Sc₅Ge₄ in No. 62 was studied in r²SCAN, harmonic, where its edge wavenumber ratio ν_high/ν_low for the first gap in the r2SCAN lattice vibration spectrum (1 in the absence of a gap) equals 1, its E_ZPE (r2SCAN) equals 32.8 meV/atom and its S_vib(298 K, r2SCAN) equals 281.7 J/(mol K).
Within r²SCAN, CaCuGa₂Al in No. 119 is found to have a convex hull distance ΔE_hull of 43 meV/atom, a cohesive energy E_c of 3.46 eV/atom, a D(E_F) of 0.36 per eV per atom, a bare Sommerfeld coefficient of 4.25 mJ/(mol K²) and a mass density of 4.90 g cm⁻³.